First-principles data

1. Cu₂AlGeS₄ (space group I4̄2m): DFT-r2SCAN DOS at the Fermi level 0.32 per eV per atom
2. Hf₄Ti₃In₂PbB₆N₂ (space group P3m1): DFT-r2SCAN ΔE_f -1.01 eV atom⁻¹
3. Yb₂Os₂O₇ (space group Imma): DFT-r2SCAN total DOS at the Fermi energy calculated with SOC 0.88 per eV per atom
4. YIn(BO₃)₂ (space group R3̄), (011̄2) surface plane, a half-occupied layer of O termination above a half-occupied layer of B₂O₂, a half-occupied layer of O and YIn, from the bulk band edges: DFT-r2SCAN conduction band minimum below the vacuum level 3.23 eV
5. monoclinic hafnia, Al_Hf-Liᵢ complex: DFT-HSE06 (remark: some electrons of Al_Hf–Li_i(-1) may be the host's own) acceptor ionization energy (0/−1) 5.66 eV, E_CBM - E(0/−1) 0.02 eV
6. Mn₂RhTe₆ (space group P3̄1m): r2SCAN+rVV10 calculated bandgap in the monolayer limit 0.00 eV
7. CoCr₂Se₄ (space group Fd3̄m): DFT-r2SCAN E_above_hull 0.0 meV/atom, cohesion energy 3.83 eV atom⁻¹, ρ 5.57 g/cm3
8. PuPO (space group Cmcm): DFT-r2SCAN Pu 6d projected DOS at the Fermi level (states/eV per Pu atom) 0.086, Pu 5f projected DOS at the Fermi level (states/eV per Pu atom) 1.77, P 3p projected DOS at the Fermi level (states/eV per P atom) 0.22, O 2p projected DOS at the Fermi level (states/eV per O atom) 0.041